At the r2SCAN+D3(BJ) level, ZrSn3Se8 in P-3m1, trigonal shows a volume of the conventional unit cell (12 atoms) of 314.6 Å³ and a volume per atom of 26.22 Å³. At the r2SCAN meta-GGA level, Sr6Pd5O15 in C2, monoclinic shows a volume of the unit cell (52 atoms) of 719.7 Å³ and a volume per atom of 13.84 Å³.